{"compound": "Y3MgAu4", "space_group": "R-3m", "method": "r²SCAN", "E_above_hull [meV per atom]": 27, "cohesive energy of the solid [eV per atom]": 4.33, "electronic DOS g(EF) [per eV per atom]": 0.45, "unrenormalized Sommerfeld coefficient γ0 [mJ/(mol K²)]": 8.40, "calculated density [g cm⁻³]": 10.21, "formation enthalpy with spin-orbit coupling [eV per atom]": -0.882}
{"compound": "Rb2PdPtO4", "space_group": "Amm2", "system": "(010) surface, t_film = 7.3 Å", "method": "PBEsol+DMFT", "electronic heat capacity coefficient [mJ/(mol K²)]": 30.552}